DFT results

Al2Ga2InSb5 [Imm2]
functional: DFT (PBEsol)
unit-cell volume: 600.7 Å³
number of formula units Z: 2

Mg3CdGeO6 [R3m]
functional: DFT (r2SCAN)
conventional cell volume (hexagonal axes): 406.6 Å³
number of formula units Z: 3

Zr4Cu3Ga [Pmm2]
functional: DFT (r2SCAN)
cell volume V: 143.3 Å³
number of formula units Z: 1

Rh3Fe4 [R-3m]
functional: DFT (r2SCAN)
cell volume V (hexagonal axes): 277.8 Å³
number of formula units Z: 3

Ga3InO6 [R3]
functional: DFT-LDA
conventional cell volume (hexagonal axes): 304.2 Å³
number of formula units Z: 3

Ga3ScC3 [P63/mmc]
functional: r2SCAN+rVV10
unit cell volume: 167.8 Å³
number of atoms in the cell: 14

GaInZr4 [C2/m]
functional: DFT (r2SCAN)
volume of the unit cell: 257.3 Å³
number of formula units Z: 2

Au2ScCdSi2 [P-6m2]
functional: DFT (r2SCAN)
unit-cell volume: 108.4 Å³
number of atoms in the cell: 6
volume per atom: 18.07 Å³